Calculated properties

At the DFT-r2SCAN level, Co8Nb3Mg (P3m1) shows a magnetic polarization J of 1.01 T and an electron spin polarisation at ε_F of -46 %.

According to DFT-r2SCAN, UBa2O2N2 (I4/mmm) has a heat of formation of -2.34 eV per atom.

At the DFT-r2SCAN level, YIr2Si2 (P4/nmm) shows a percentage change in lattice constant a for a volume change of 1% of 0.34 and a relative change in cell parameter c (%) for a relative volume change of 1% of 0.32.

According to SevenNet-l3i5 (machine-learned potential), AuRuNb6 (Pm-3) has a min. optical phonon freq. at Γ (imag. as negative) of 74.76 cm-1.

At the r2SCAN with HSE06 band edges level, a Mo-on-Zn substitution in sphalerite ZnSe shows a ZPL (e⁻ capture at q = +2) of 1.51 eV, a relaxation energy for electron capture in charge state +2 of 0.35 eV, a ⟨ħω⟩ (e⁻ capture, initial q = +2) of 20 meV, a lower limit on the Huang–Rhys factor for electron capture by a center of charge +2 of 17.2, a classical electron capture barrier for charge state +2 of 0.97 eV and a free-to-bound emission peak (radiative electron capture, initial q = +2) of 1.16 eV.

At the r2SCAN+rVV10 shifted to the HSE06 gap level, K3AuO (Pm-3m) shows a direct optical absorption coefficient α at λ = 589 nm of 7.8 per μm and an ideal solar conversion efficiency of a 0.5 micron thick PV cell without phonon-assisted absorption of 29.8 %.

According to r2SCAN with HSE06 band edges, a vacant S site in Zr7Cu4S16 (R3m) (Wyckoff position 9b at (0.17, 0.83, 0.02), most favourable chemical potential limit for the defect) (remark: further charges may be stable) has a charge-state +2 formation energy (E_F at the VB maximum) of -0.36 eV, a charge-state +1 formation energy (E_F at the VB maximum) of 0.70 eV and a charge-state 0 formation energy (E_F at the VB maximum) of 1.78 eV.

At the r2SCAN+U and HSE06 level, WSrF5 (C2/c) shows a highest infrared-active longitudinal optical mode frequency of 590 cm-1.

At the r2SCAN with HSE06 band edges level, a C-on-As substitution in Mg5BaAs4 (P-3m1) (2d site at (1/3, 2/3, 0.39), at the chemical potential limit minimizing the defect formation energy) shows a charge-state +1 formation energy (E_F at the VB maximum) of 3.15 eV, a charge-state 0 formation energy (E_F at the VB maximum) of 2.52 eV and a charge-state -1 formation energy (E_F at the VB maximum) of 2.53 eV.

According to r2SCAN+U, FeV3P6O24 (R3) has a magnetic polarization J of 0.14 T.

According to DFT-r2SCAN, GdHoCu2O4 (P-3m1) has a shortest Cu–O distance of 1.81 Å, a shortest Ho–O distance of 2.28 Å and a shortest Gd–O distance of 2.31 Å.

According to r2SCAN+rVV10, LaSiTe3 (P2_1/c) has a C44 of 27.5 GPa, a C55 of 22.7 GPa, a C66 of 23.1 GPa, a C15 of -1.9 GPa, a C25 of 2.2 GPa and a C35 of 1.8 GPa.